First-principles data

| compound | symmetry | functional | result |
|---|---|---|---|
| monoclinic Al5Pt2Ni2Ir | Cm, #8 | MACE-MPA-0 (machine-learned potential) | polycrystalline shear modulus in the Voigt-Reuss-Hill approximation 64.94 GPa; Young's modulus E in the Hill approximation 170.6 GPa; ω_max(Γ) of the simulation cell 361.4 cm-1; Hill-averaged Poisson ratio 0.314; longitudinal acoustic velocity (polycrystalline average) 5.058 km s⁻¹; aggregate shear-wave velocity V_S 2.636 km s⁻¹ |
| orthorhombic TiZrSrBaO6 | Pmmm, #47 | MACE-MPA-0+D3(BJ) (machine-learned potential) | polycrystalline shear modulus in the Voigt-Reuss-Hill approximation 88.74 GPa; Young's modulus E in the Hill approximation 225.6 GPa; ω_max(Γ) of the simulation cell 766.0 cm-1 |